Simulation summary

ThK6B48 (space group Pm-3m); DFT (r2SCAN); lowest of the three principal plasma energies: 3.82 eV; median-to-maximum ratio of the plasma frequencies along the three principal axes: 1; flat-surface absorptance averaged over the solar spectrum: 55 %; light transmittance τv of a layer of thickness 200 nm under daylight illumination: 28 %; localized surface plasmon resonance quality factor −ε1/ε2 at 555 nm: 0.00; R(555 nm): 13 %
ZrNi6Al (space group P4/mmm), at 8 GPa; hybrid DFT (HSE06); computed electronic band gap: 0.00 eV
PaCsF6 (space group R-3); DFT (r2SCAN); rms vibrational amplitude of cesium along a single axis at T = 0 K: 0.051 Å; rms vibrational amplitude of protactinium along a single axis at T = 0 K: 0.041 Å; rms vibrational amplitude of fluorine along a single axis at T = 0 K: 0.082 Å
MoN (space group Pnma), (1 0 0)-oriented surface, N-terminated, with 2 Mo beneath; DFT (r2SCAN); out-of-plane displacement of outer nitrogen atoms (positive away from the slab centre): -0.25 Å
Fe(110) (Im-3m) covered by Mg(OH)2(0001) (P-3m1); r²SCAN+rVV10 (remark: an idealized interface; this method failed its lab check); inverse areal capacitance of the interface with ions free to relax: -1.4 m²/F; interface contribution to EOT (relaxed ions): -0.5 Å
Sn2Ni2Ca (space group C2/m); DFT (r2SCAN); unscreened intraband plasma energy: 4.63 eV; lowest bare plasma energy over all polarisations: 4.20 eV; lowest bulk plasmon energy: 13.16 eV; localized surface plasmon resonance quality factor −ε1/ε2 at 633 nm: 0.53; solar absorptivity of the opaque material: 40 %; light transmittance τv of a 10 nm layer: 45 %
HgBaAsF (space group P4/nmm); SevenNet-0 (machine-learned potential); heat of formation: -1.73 eV per atom
In2SrAs2 (space group P63/mmc); BEEF-vdW; isotropic shear modulus: 26.9 GPa; effective isotropic Young modulus Y: 65.8 GPa; aggregate Poisson's ratio: 0.224; c11: 77.1 GPa; c12: 19.9 GPa; c13: 21.3 GPa
SnFe (space group Pmma); DFT (r2SCAN); net spin moment: 1.27 μB per atom
Au2Ag5Pd5 (space group C2/m); DFT (r2SCAN); mean atoms-in-molecules (AIM) charge on Pd: -0.08 e; mean atoms-in-molecules (AIM) charge on Ag: 0.18 e; mean atoms-in-molecules (AIM) charge on Au: -0.23 e
Ag2Y (space group I4/mmm); DFT-PBE; volume per atom: 21.7 Å³ per atom
NiTi4Te8 (space group C2/m); r²SCAN+rVV10; g(EF): 0.41 per eV per atom